First-principles data

Crystal; Symmetry; Theory; Remark; B/G; Speed of sound (longitudinal) [km s⁻¹]; Transverse acoustic velocity [km s⁻¹]; Debye velocity [km s⁻¹]; ΘD [K]; κL,min [W/m·K]
tetragonal Y₂RhAu; P4/mmm; DFT (r2SCAN); metallic, and in good metals electrons carry most of the heat; 3.20; 3.99; 1.87; 2.11; 226; 0.56